DFT results

[r2SCAN+rVV10] ruthenium tribromide (space group #59): total spin moment = 0.00 μB per formula unit
[r2SCAN] zirconium nitride iodide (space group #164): net magnetic moment = 0.00 μB/formula unit
[r2SCAN+rVV10] KPtCuC₄ (space group #67): total spin moment = 0.00 μB/formula unit
[optB86b-vdW] ZrTiS₆ (space group #6): magnetic moment = 0.00 μB per formula unit
[optPBE-vdW] Mn₄GaGe (space group #63) (remark: another spin order may be lower): total spin moment = 11.27 μB/formula unit
[PBEsol] V₃PdZn₈ (space group #123) (remark: not the ground state; doubtful): total magnetization = 0.66 μB per formula unit
[PBEsol] Co₅Ni (space group #10) (remark: another spin order may be lower): total magnetization = 8.74 μB per formula unit
[GAM] Ba2DySbO6 (space group Fm-3m) (remark: other calculations of this phase find no net moment): net moment = 5.0 μB/formula unit